Calculated properties

Q: What does r2SCAN+U give for KCaPuF$_6$ (P$\bar{3}$1c)?
A: The net magnetic moment μ is 0.56 μB/atom.